1. CaRhAl₁₁ (space group C2/m, no. 12): r²SCAN bare Drude plasma energy 5.72 eV, minimum unscreened plasma energy over polarizations 4.49 eV, lowest plasmon excitation energy 15.67 eV, Q_LSP (−ε′/ε″) at 633 nm 0.64, solar energy absorption of an opaque layer 24 %, T_vis of a 10 nm film 13 %
2. LiScPdIn (space group F4̄3m, no. 216): r²SCAN bare Drude plasma energy 4.09 eV, lowest plasmon excitation energy 1.09 eV, transparency window width above the plasmon energy 0.00 eV, solar energy absorption of an opaque layer 53 %, T_vis of a 10 nm film 31 %, average interband ε₂ between 800 and 2500 nm 4.1
3. Y5Rh4Zn (space group P4/mmm): r²SCAN bare Drude plasma energy 3.96 eV, minimum unscreened plasma energy over polarizations 3.18 eV, lowest plasmon excitation energy 11.53 eV, Q_LSP (−ε′/ε″) at 633 nm 0.53, solar energy absorption of an opaque layer 40 %, T_vis of a 10 nm film 45 %
4. Pd4CuGaAs (space group P4/mmm): r²SCAN bare Drude plasma energy 5.22 eV, minimum unscreened plasma energy over polarizations 4.75 eV, Q_LSP (−ε′/ε″) at 633 nm 0.26, solar energy absorption of an opaque layer 38 %, T_vis of a 10 nm film 25 %, hyperbolic bandwidth 0.00 eV
5. HfTiRuIr (space group F4̄3m, no. 216): r²SCAN bare Drude plasma energy 4.82 eV, lowest plasmon excitation energy 14.34 eV, solar energy absorption of an opaque layer 46 %, T_vis of a 10 nm film 22 %, average interband ε₂ between 800 and 2500 nm 24
6. ZrMnSb2 (space group P-3m1): r²SCAN bare Drude plasma energy 4.31 eV, minimum unscreened plasma energy over polarizations 4.10 eV, lowest plasmon excitation energy 16.42 eV, solar energy absorption of an opaque layer 50 %, T_vis of a 10 nm film 28 %, hyperbolic bandwidth 0.00 eV
7. LaCu8Al4 (space group I4/mmm): r²SCAN bare Drude plasma energy 4.54 eV, minimum unscreened plasma energy over polarizations 4.43 eV, lowest plasmon excitation energy 14.09 eV, Q_LSP (−ε′/ε″) at 633 nm 0.49, solar energy absorption of an opaque layer 33 %, T_vis of a 10 nm film 26 %
8. ZrTi₃Sb₂P₂ (space group P3m1, no. 156): r²SCAN bare Drude plasma energy 2.22 eV, minimum unscreened plasma energy over polarizations 2.00 eV, lowest plasmon excitation energy 18.47 eV, solar energy absorption of an opaque layer 48 %, T_vis of a 10 nm film 28 %, hyperbolic bandwidth 0.00 eV